{"formula": "ZnCoFe4O8", "sg": "F-43m", "case": "element: Fe", "xc": "PET-OMat, harmonic, on a structure that the potential relaxed and DFT didn't", "√⟨u²⟩ per Cartesian direction for Fe at T = 298 K (machine-learned force field) [Å]": 0.069}